r2SCAN run on Ca2Cu2Sn (Immm, #71) finished: L* value = 82, CIELAB a* = 0.00, colour coordinate b* = 9, C* (CIELAB color) = 9
r2SCAN run on La2ReO5 (I4/m, #87) finished: net magnetic moment μ = 0.00 μB per atom
r2SCAN run on La2AgS4 (P21/c, #14), at 300 kelvin finished: lattice thermal conductivity along the a axis within a single 100 nm grain = 0.57 W/m-K, lattice thermal conductivity along the b axis within a single 100 nm grain = 0.57 W/m-K, lattice thermal conductivity κL of an individual 100 nm crystallite along the c axis = 0.62 W/m-K
r2SCAN run on SmIrSb (Pnma, #62) finished: average interband ε₂ between 800 and 2500 nm = 22
HLE17 run on InGaAl4P6 (P3m1, #156) finished: calculated lowest direct bandgap = 1.759 eV
r²SCAN+U+rVV10 run on LuWO4 (P2/c, #13) finished: density ρ = 10.04 g/cc, formation energy ΔEcp relative to the most competing phases = 8 meV atom⁻¹
r²SCAN+U run on CaLaMnCrO6 (Pc) finished: elastic constant C11 = 332 GPa, elastic constant C12 = 134 GPa, elastic constant C13 = 132 GPa, elastic constant C22 = 312 GPa, elastic constant C23 = 106 GPa, elastic constant C33 = 340 GPa
r2SCAN run on YSn2 (Cmcm, #63), (001)-oriented surface, top layer YSn2, then YSn2 finished: surface energy per unit area = 0.99 J/m²